Sc2AsPS8 (space group P1, triclinic) / vdW-DF3-opt1 / conventional cell volume (Z = 1): 260.8 Å³
H-phase Ti2CS / r²SCAN / conventional cell volume (8 atoms): 99.68 Å³ / volume per atom: 12.46 Å³
Ga4V5 (space group P6_3/mcm, hexagonal) / GGA-PBE / conventional cell volume (18 atoms): 254.3 Å³
SnSO5 (space group Pnma, orthorhombic) / SevenNet-0 (machine-learned potential) / conventional cell volume: 435.1 Å³ / number of formula units Z: 4 / volume per atom: 15.54 Å³
manganese metagermanate (MnGeO3) (space group R3c, rhombohedral) / GGA-PBE / conventional cell volume (hexagonal axes, Z = 6): 311.5 Å³
PbTlRbS2 (space group P2_1/m, monoclinic) / r2SCAN+rVV10 / conventional cell volume (Z = 2): 310.5 Å³ / volume per atom: 31.05 Å³
InSb2Se3 (space group P-3m1, trigonal) / r2SCAN+rVV10 / conventional cell volume (Z = 2): 330.7 Å³
ordered FeSi0.5Ge0.5 (space group P4/mmm, tetragonal) / vdW-DF3-opt1 / conventional cell volume: 43.37 Å³ / number of atoms in the cell: 4 / volume per atom: 10.84 Å³